BiSn$_2$K$_2$Sb (space group P3m1) by HSE06 → total magnetic moment 0.00 μB per formula unit
BaSr2Au (space group R-3m) by r²SCAN → total magnetic moment 0.00 μB per formula unit